Computed values

r²SCAN+rVV10 gives I3Si (R-3, #148) a conduction-band effective mass of 1.10 m0.
r²SCAN with HSE06 band edges gives a vacant S site in Pt2RbS3 (R-3m, #166) (in the growth that favours it most) an energy of formation for net charge +3 with the electron chemical potential at the VBM of 1.46 eV, an energy of formation for net charge +2 with the electron chemical potential at the VBM of 0.89 eV, an energy of formation for net charge +1 with the electron chemical potential at the VBM of 1.14 eV, an energy of formation for net charge 0 with the electron chemical potential at the VBM of 1.71 eV, an energy of formation for net charge -1 with the electron chemical potential at the VBM of 3.62 eV and an energy of formation for net charge -2 with the electron chemical potential at the VBM of 5.79 eV.
DFT-r2SCAN gives Zr3Ru4Al (R-3m) a plasma frequency of 4.17 eV, a root-mean-square Fermi velocity of 5.36 ×10⁵ m/s, an electrical resistivity times electron MFP of 16.4 ×10⁻¹⁶ Ω m², a minimum plasma energy ħω_p of 4.07 eV, a maximum Drude plasma frequency of 4.37 eV and a resistivity scaling figure of merit ρλ for the best axis of 14.7 ×10⁻¹⁶ Ω m².
r²SCAN+rVV10 predicts that SeSi (Cmc21, #36) has a bulk modulus B of 23.3 GPa.
DFT-r2SCAN predicts that Ca2MgNi2 (Immm, #71) has a compression modulus of 51 GPa.
r²SCAN+rVV10 gives glassy AlMgCaON (29.7 at.% Al, 11.2 at.% Mg, 7.8 at.% Ca, 27.2 at.% O and 24.1 at.% N) (remark: a learned potential made the glass) a Cahill minimum lattice thermal conductivity at room temperature of 1.4 W/(m K), a κ_min (Cahill-Pohl, high-T limit) of 1.8 W/(m K), a vL of 8.18 km/s and a transverse speed of sound of 4.51 km/s.
r²SCAN+U and HSE06 gives La2AlVO6 (P21/c) a strongest IR peak position of 340 1/cm, an intensity of the strongest IR band of 1282 km/mol, a total IR intensity of 10020 km/mol and a highest longitudinal-optic (LO) polar mode frequency of 740 1/cm.
r²SCAN with spin–orbit coupling predicts that C28H34N8O8S2 (P-1, #2) has a valence-band spin splitting Δv of 0.00 meV, a valence-band spin-splitting constant of 0.00 eV Å, a spin splitting ΔCB of 0.00 meV and a k-linear conduction-band spin-splitting coefficient of 0.00 eV Å.
CHGNet 0.3.0 (machine-learned potential) predicts that GdSbO4 (P2/c) has a lowest zone-centre optic mode frequency (negative when imaginary) of 85.88 1/cm.
DFT-r2SCAN predicts that O6Pb2PuSr (C2/m, #12) has an E_f of -2.26 eV/atom.
r²SCAN with HSE06 band edges predicts that a N-on-O substitution in La2MgNiO6 (R-3, #148) has a zero-phonon line for hole capture in charge state -1 of 1.93 eV, a Franck–Condon shift for hole capture at charge -1 of 0.55 eV, a mean energy of the phonons coupled to hole capture by a centre of charge -1 of 49 meV, a lower bound on the HR factor for hole capture at charge -1 of 11.4 and a PL band maximum ħω_max for radiative capture of a VBM hole in charge state -1 of 1.38 eV.
HSE06+BSE gives YHf2TaO8 (I-4m2) a binding energy of the lowest zero-momentum exciton of 0.521 eV, an excitation energy of the lowest-lying bright excitonic state of 4.208 eV and a n(589 nm) with excitonic effects of 2.230.
DFT-HSE06 gives Au4Ni (I4/mmm, #139) a calculated band gap of 0.00 eV.
DFT-r2SCAN gives GaO4TlZn (R3m, #160) an EFG Vzz (Tl) of 11.5 ×10²¹ V/m², a ηQ(Tl) of 0.00, an EFG Vzz (Zn) of -0.141 ×10²¹ V/m², a ηQ(Zn) of 0.00, a Zn quadrupolar coupling magnitude of 0.417 MHz and a highest pure quadrupole resonance frequency of zinc of 0.125 MHz.
r²SCAN+U predicts that perovskite CrNdO3 (remark: 4f moments left out) has a max. atomic moment of 2.38 μ_B, a magnetization of 0.00 T and an energy of the lowest non-ferromagnetic order relative to the ferromagnetic state of -46 meV per magnetic atom. In experiments on it, the ordered moment is 2.55 μB (for Cr, 4.2 K).
HSE06 with spin–orbit coupling predicts that hole-type charge carriers in Ag5F8La (I-4m2, #119) (remark: The holes are so heavy that they may hop rather than move in bands, which the calculation assumes) has a maximum S²σ/τ at room temperature of 9.4 ×10¹⁰ W/(m K² s), a maximum S²σ/τ at 600 K of 8.8 ×10¹⁰ W/(m K² s) and a maximum S²σ/τ at 900 K of 8.2 ×10¹⁰ W/(m K² s).